Simulation summary

r2SCAN+U+rVV10 run on Ag6CuCl12 (space group P-1) finished: calculated minimum direct band gap = 0.30 eV